ordered Sn<sub>0.75</sub>Ge<sub>0.25</sub>S in R3, No. 146
functional: r2SCAN+rVV10
B<sub>0</sub>: 27 GPa

kotoite-type cadmium orthoborate, calculated at 300 K
functional: r²SCAN
median mean free path (MFP) of heat-conducting phonons: 40 nm
median speed of heat-carrying phonons: 2.4 km s⁻¹
median relaxation time of heat-carrying phonons: 12 ps